At the r2SCAN meta-GGA level, ZrAu<sub>2</sub>Ge in P4/mmm shows a distance to the convex hull of 100 meV/atom, an E<sub>coh</sub> per atom of 4.53 eV per atom, a density of states at the Fermi level of 0.30 per eV per atom, a bare Sommerfeld coefficient of 2.80 mJ/(mol K²), a mass density of 12.62 g cm⁻³ and a formation energy E<sub>f</sub> calculated with spin–orbit coupling (SOC) of -0.435 eV per atom. At the r2SCAN+rVV10 level, HgTlNa<sub>2</sub>Cl<sub>6</sub> in R3 shows a distance to the convex hull of 75 meV/atom, an E<sub>coh</sub> per atom of 2.68 eV per atom, a density of states at the Fermi level of 0.31 per eV per atom, a bare Sommerfeld coefficient of 7.3 mJ/(mol K²), a mass density of 4.24 g cm⁻³ and a formation energy E<sub>f</sub> calculated with spin–orbit coupling (SOC) of -1.338 eV per atom. At the r2SCAN meta-GGA level, Ti5VC3 in Cmmm shows a distance to the convex hull of 58 meV/atom, an E<sub>coh</sub> per atom of 6.36 eV per atom, a density of states at the Fermi level of 0.56 per eV per atom, a bare Sommerfeld coefficient of 11.97 mJ/(mol K²) and a mass density of 4.72 g cm⁻³. At the r2SCAN meta-GGA level, Ni<sub>2</sub>Dy<sub>5</sub>Sb in I4/mcm (remark: 4f levels left out) shows a distance to the convex hull of 11 meV/atom, a density of states at the Fermi level of 0.76 per eV per atom, a bare Sommerfeld coefficient of 14.32 mJ/(mol K²), a mass density of 9.12 g cm⁻³ and a formation energy E<sub>f</sub> calculated with spin–orbit coupling (SOC) of -0.592 eV per atom. According to r2SCAN meta-GGA, PdMnLaSi<sub>2</sub> in I-4m2 has a distance to the convex hull of 0.0 meV/atom, an E<sub>coh</sub> per atom of 4.94 eV per atom, a density of states at the Fermi level of 0.30 per eV per atom, a bare Sommerfeld coefficient of 3.55 mJ/(mol K²) and a mass density of 6.41 g cm⁻³. According to r2SCAN meta-GGA, In<sub>5</sub>PtCo<sub>4</sub> in P4/mmm has a distance to the convex hull of 237 meV/atom, an E<sub>coh</sub> per atom of 3.61 eV per atom, a density of states at the Fermi level of 0.44 per eV per atom, a bare Sommerfeld coefficient of 10.4 mJ/(mol K²), a mass density of 10.57 g cm⁻³ and a formation energy E<sub>f</sub> calculated with spin–orbit coupling (SOC) of 0.055 eV per atom. According to r2SCAN meta-GGA, Sr3Ag3Sn in C2/m has a distance to the convex hull of 88 meV/atom, an E<sub>coh</sub> per atom of 2.84 eV per atom, a density of states at the Fermi level of 0.44 per eV per atom, a bare Sommerfeld coefficient of 7.28 mJ/(mol K²), a mass density of 5.34 g cm⁻³ and a formation energy E<sub>f</sub> calculated with spin–orbit coupling (SOC) of -0.374 eV per atom. According to r2SCAN meta-GGA, Ni<sub>3</sub>Pr<sub>2</sub>Ge<sub>5</sub> in Ibam has a distance to the convex hull of 12 meV/atom, a density of states at the Fermi level of 0.30 per eV per atom, a bare Sommerfeld coefficient of 7.1 mJ/(mol K²) and a mass density of 7.89 g cm⁻³. According to r2SCAN meta-GGA, PtIrZr<sub>4</sub> in P4/mcc has a distance to the convex hull of 20 meV/atom, an E<sub>coh</sub> per atom of 6.70 eV per atom, a density of states at the Fermi level of 1.05 per eV per atom, a bare Sommerfeld coefficient of 14.76 mJ/(mol K²), a mass density of 10.28 g cm⁻³ and a formation energy E<sub>f</sub> calculated with spin–orbit coupling (SOC) of -0.776 eV per atom. At the r2SCAN meta-GGA level, LaNb2Ga4 in I4/mmm shows a distance to the convex hull of 115 meV/atom, an E<sub>coh</sub> per atom of 4.50 eV per atom, a density of states at the Fermi level of 0.58 per eV per atom, a bare Sommerfeld coefficient of 9.59 mJ/(mol K²) and a mass density of 7.57 g cm⁻³. At the r2SCAN meta-GGA level, Pd<sub>2</sub>AcLiGe<sub>2</sub> in P-3m1 shows a distance to the convex hull of 0.0 meV/atom, an E<sub>coh</sub> per atom of 4.30 eV per atom, a density of states at the Fermi level of 0.40 per eV per atom, a bare Sommerfeld coefficient of 5.58 mJ/(mol K²), a mass density of 8.34 g cm⁻³ and a formation energy E<sub>f</sub> calculated with spin–orbit coupling (SOC) of -0.791 eV per atom. At the r2SCAN meta-GGA level, Ni5SiB in P4/mmm shows a distance to the convex hull of 30 meV/atom, an E<sub>coh</sub> per atom of 5.22 eV per atom, a density of states at the Fermi level of 0.69 per eV per atom, a bare Sommerfeld coefficient of 11.34 mJ/(mol K²) and a mass density of 7.95 g cm⁻³.